Calculated properties

monoclinic ZrSnTaSe4Te2 (Cm) | DFT (PBEsol) | mean distance from Sn to its 6 nearest neighbours: 2.840 Å | mean distance from Zr to its 6 nearest neighbours: 2.745 Å